DFT results

compound	space group	functional	energy width ΔE of the hyperbolic window [eV]	interband ε_2 averaged over 800–2500 nm
Cu4AlSi	Cmcm, no. 63	r2SCAN	0.00	33
Au4BiSb	Amm2	r2SCAN	0.00	44
Sr2Ni5B4	C2/m	r2SCAN	0.00	28
Y2Pd3CuGe4	P-4m2	r2SCAN	0.00	29
CaPdAuGa2	I-4m2	r2SCAN	0.00	36
Mg7Zr	P-6m2, no. 187	r2SCAN	0.00	48
La3PTe2	C2/m, no. 12	r2SCAN+rVV10	0.00	10
SrAu4In4	P42/nmc	r2SCAN	0.00	51